compound & symmetry & method & result \\
\hline
Sc2MgCu2 & P4/mbm & DFT (r2SCAN) & d_NN(Cu–Cu) 2.64 Å; distance between the nearest scandium and copper atoms 2.73 Å; distance between the nearest magnesium and copper atoms 2.91 Å \\
HfTi2N & Cmmm & DFT (r2SCAN) & distance between the nearest titanium and nitrogen atoms 2.05 Å; distance between the nearest hafnium and nitrogen atoms 2.30 Å \\